Ca2La3O14Sb3 (R-3m), at T = 600 K by r2SCAN -> frequency at 50% cumulative lattice thermal conductivity for 100 nm grains 75 cm⁻¹, frequency at 90% cumulative lattice thermal conductivity for 100 nm grains 353 cm⁻¹
Mg6CoMnO8 (magnesium cobalt manganese oxide) (P4/mmm), at T = 300 K by r2SCAN+U -> frequency at 50% cumulative lattice thermal conductivity for 100 nm grains 160 cm⁻¹, frequency at 90% cumulative lattice thermal conductivity for 100 nm grains 361 cm⁻¹
Ca5SnTe6 (calcium tin telluride) (C2/m), at T = 300 K by r2SCAN+rVV10 -> frequency at 50% cumulative lattice thermal conductivity for 100 nm grains 48 cm⁻¹, frequency at 90% cumulative lattice thermal conductivity for 100 nm grains 91 cm⁻¹
MgZnGeO4 (P4122), at 300 K by r2SCAN -> frequency at 50% cumulative lattice thermal conductivity for 100 nm grains 88 cm⁻¹, frequency at 90% cumulative lattice thermal conductivity for 100 nm grains 206 cm⁻¹